DFT results

Calculations on Mg3Pt2 (space group C2/m) with DFT (r2SCAN) yield an average QTAIM charge of Mg of 1.58 e and an average QTAIM charge of Pt of -2.38 e.
Calculations on rhombohedral K2CdZr3S8 (space group R3m) with r²SCAN+rVV10 yield an average QTAIM charge of K of 0.85 e, an average QTAIM charge of Cd of 1.02 e, an average QTAIM charge of Zr of 2.23 e and an average QTAIM charge of S of -1.17 e.